First-principles data

According to r2SCAN+SOC, WMoRu5Ag in Amm2 has a cell volume of 229.2 Å³ and a number of formula units Z of 2.